Simulation summary

## Bi2PrLi3 (P-3m1, #164)
r²SCAN results
conventional cell volume (Z = 1): 143.8 Å³
volume per atom: 23.97 Å³

## Nb5Te2 (I4/mmm)
r2SCAN+D3(BJ) results
conventional cell volume (Z = 2): 291.1 Å³

## SrSnTeO6 (P312)
r²SCAN results
volume of the unit cell (Z = 1): 131.7 Å³
volume per atom: 14.63 Å³

## Sn2Pb3Se2S3 (C2/m, #12)
GGA-PBEsol results
cell volume (Z = 2): 518.8 Å³
volume per atom: 25.94 Å³

## Nb10Si6C (P-31m, #162)
r²SCAN results
cell volume V: 260.3 Å³
number of atoms in the cell: 17

## LuMgNO (Pmma, #51)
SevenNet-l3i5 (machine-learned potential) results
cell volume V (8 atoms): 109.4 Å³
volume per atom: 13.68 Å³

## InMo3Cr2V6 (Immm, #71)
r²SCAN results
unit cell volume: 336.3 Å³
number of formula units Z: 2

## C4H3N3 (Pc)
r2SCAN+D3(BJ) results
volume of the conventional unit cell: 207.4 Å³
number of formula units Z: 2

## InAlB2Sb4 (Cm)
PET-OMat-S (machine-learned potential) results
unit-cell volume: 405.4 Å³
number of formula units Z: 2

## PdNiRh8Ti6 (I4/mmm, #139)
GGA-PBEsol results
unit-cell volume: 450.8 Å³
number of atoms in the cell: 32

## ThZn4N4 (P-3m1, #164)
HSE results
unit-cell volume (Z = 1): 123.0 Å³

## Al2PAs (P3m1)
MACE-MPA-0+D3(BJ) (machine-learned potential) results
cell volume: 256.5 Å³
number of formula units Z: 3

## Cs2Mo3Te3 (P-6m2)
r2SCAN+rVV10 results
volume of the conventional unit cell: 509.0 Å³
number of atoms in the cell: 16
volume per atom: 31.81 Å³

## SrSi2B2O8 (Pnma, #62)
r²SCAN results
unit cell volume: 577.7 Å³
number of atoms in the cell: 52

## Ni3Cr3C (Fd-3m, #227)
r²SCAN results
volume of the unit cell (112 atoms): 1222 Å³

## In4Rb3I7 (R3, #146)
HSE results
unit cell volume (hexagonal axes, 42 atoms): 1975 Å³
volume per atom: 47.02 Å³

## AlGa2As3 (I-4m2, #119)
r²SCAN results
unit cell volume: 273.5 Å³
number of formula units Z: 2

## PdY2BaO5 (P4/mbm, #127)
r²SCAN results
cell volume: 249.5 Å³
number of formula units Z: 2

## Nb2Ta2Zr (C2/m, #12)
DFT-LDA results
conventional cell volume (10 atoms): 179.1 Å³
volume per atom: 17.91 Å³

## spinel Cr2CoO4 (Fd-3m, #227)
GGA-PBEsol results
cell volume V: 569.1 Å³
number of formula units Z: 8

## AlGaO3 (R3c, #161)
GGA-PBEsol results
volume of the unit cell (hexagonal axes, 30 atoms): 273.4 Å³

## SnNiZnO4 (Imma, #74)
r2SCAN+U results
conventional cell volume (28 atoms): 318.6 Å³

## RaBrCl (Pnma)
r2SCAN+rVV10 results
volume of the unit cell: 412.4 Å³
number of formula units Z: 4
volume per atom: 34.37 Å³

## FeMoV2 (Fm-3m, #225)
r²SCAN results
unit cell volume (16 atoms): 215.7 Å³